DFT results

Ba3Al2Si2 [Immm] by r2SCAN → % change in a per 1% change in cell volume 0.27, percent change in lattice parameter b per 1% change in volume 0.36, Δc/c (%) per 1% ΔV/V 0.37
YAl3N4 [Cm] by r2SCAN → % change in a per 1% change in cell volume 0.37, percent change in lattice parameter b per 1% change in volume 0.32, Δc/c (%) per 1% ΔV/V 0.30
bismuth tantalate [Pnna] by r2SCAN → % change in a per 1% change in cell volume 0.29, percent change in lattice parameter b per 1% change in volume 0.35, Δc/c (%) per 1% ΔV/V 0.35
tsumoite (bismuth monotelluride) by r²SCAN+rVV10 → % change in a per 1% change in cell volume 0.17, Δc/c (%) per 1% ΔV/V 0.66
FeTi4S8 [C2/m] by r2SCAN → % change in a per 1% change in cell volume 0.50, percent change in lattice parameter b per 1% change in volume 0.25, Δc/c (%) per 1% ΔV/V 0.37
BaYAlS4 [P21/m] by r²SCAN+rVV10 → % change in a per 1% change in cell volume 0.33, percent change in lattice parameter b per 1% change in volume 0.44, Δc/c (%) per 1% ΔV/V 0.18